Simulation summary

r²SCAN predicts that AlAu2Sc (P63/mmc) has a mean interband ε2 from 800 to 2500 nm of 26.
MACE-MPA-0 (machine-learned potential) predicts that NbHf3CN3 (Pmmm) has a lowest optical phonon at the zone centre (negative if imaginary) of 104.5 cm⁻¹.
DD-RSH-CAM predicts that the Zr_La defect in GaLa3O6 (Cmc21) (4a (0, 0.11, 0)) has a transition level above valence band (+1/-1) of 5.17 eV and a transition level below conduction band (+1/-1) of 1.57 eV.
r2SCAN+rVV10 gives LaCa2N (P4/nmm) a field gradient Vzz (La) of 14.1 ×10²¹ V/m², a field gradient's asymmetry (La) of 0.00, a quadrupole coupling size (La) of 70.1 MHz and a highest NQR line (La) of 15.0 MHz.
HSE gives SnPt6Ta (P4/mmm) (-3% biaxial strain parallel to (001)) a calculated band gap of 0.00 eV.
r2SCAN+U+rVV10 gives VCsBr3 (P63/mmc) a highest phonon frequency of 255 cm-1, a highest longitudinal phonon frequency at gamma of 254 cm-1, a mean phonon frequency of 114 cm-1, a Debye temperature of the mean phonon frequency of 218 K, a widest phonon gap of 39 cm-1 and a zero point energy of 21.2 meV/atom.
r2SCAN+rVV10 predicts that rokühnite (H4FeO2Cl2) (remark: doubtful) has a calculated band gap of 0.60 eV.
r²SCAN gives Hf3ZrAs2P2 (P3m1) a bulk modulus of 142 GPa.
r2SCAN+U predicts that CrNiCuO4 (Imma) has a volume of 10.0 Å³ per atom.
r2SCAN+rVV10 gives IrBaAs (P213) a wavelength (dip in reflectance) of 700 nm and a reflectance (dip in reflectance) of 38 %.
r²SCAN gives TaMg2N3 (Cmc21) a density of 5.70 g/cm³, an energy above competing phases of 53 meV/atom and a cohesive energy of 5.56 eV/atom.
r²SCAN predicts that a dilute solid solution of selenium in tetragonal Pt2Si (remark: it replaces Si; with a chemical potential of -1.88 eV for the replaced atom) has a heat of solution from its element of 1.64 eV.